DFT results

| compound | space group | method | result |
|---|---|---|---|
| Sc3Co4P4 | Immm | r2SCAN | Bader volume averaged over Sc sites 9.7 Å³; Bader volume averaged over Co sites 11.5 Å³; Bader volume averaged over P sites 17.2 Å³ |
| HfWV2C4 | C2/m | PET-OMat-S (machine-learned potential) | formation energy from the elements -0.42 eV atom⁻¹ |
| NbCuGa2 | P4/mmm | r2SCAN | percentage change in lattice constant a for a volume change of 1% 0.35; relative change in cell parameter c (%) for a relative volume change of 1% 0.30 |
| Fe5AlSi4 | P4/mmm | r2SCAN+DMFT at 600 K with a fixed double counting | magnetic-ion contribution to the states at the poorer edge of the DMFT gap (0 if there is no gap or a wide band sets it) 0.00 % |